formula; symmetry; system; functional; remark; highest power factor over relaxation time (300 K) [×10¹⁰ W/(m K² s)]; highest power factor over relaxation time (600 K) [×10¹⁰ W/(m K² s)]; highest power factor over relaxation time (900 K) [×10¹⁰ W/(m K² s)]
Li5NbO5; C2/c; p-type conduction; r2SCAN+SOC; -; 23; 34; 36
BaCu2SiTe4; I222; holes; HSE06+SOC; -; 2.9; 7.8; 13
LiAlSe2; Pna21; electrons; r2SCAN+SOC; -; 20; 42; 57
2H-WTe2; -; p-type conduction; HSE06+SOC; -; 6.7; 15; 24
Ca3(BO3)As; P63/mmc; p-type conduction; HSE06+SOC; -; 12; 33; 48
Li6MoN4; P42/nmc; electrons; HSE06+SOC; -; 10; 27; 39
alpha-CdCrO4; -; p-type conduction; r2SCAN+SOC; -; 8.1; 24; 35
Ba3Ir(CN)3; P63/m; electrons in the conduction band; r2SCAN+SOC; The undoped crystal's own electrons and holes change the coefficient by 10 μV/K or more up to 10¹⁸ per cm³ at 600 K and up to 10¹⁹ at 900 K, and the second set's often at heavier doping and lower temperature too. Those values hang on the gap, and on giving electrons and holes the same relaxation time. r2SCAN usually makes a gap too narrow. HSE06 gives these bands a gap of 1.15 eV; 3.9; 11; 19